Calculated properties

| compound | space group | functional | magnetic ions' share of the states at the poorer edge of the gap by DMFT, taken as 0 if there is no gap or a wide band sets it [%] |
|---|---|---|---|
| rhombohedral Zr3NbSe8 | R-3m | r²SCAN+DMFT at 600 K with a fixed double counting | 0.00 |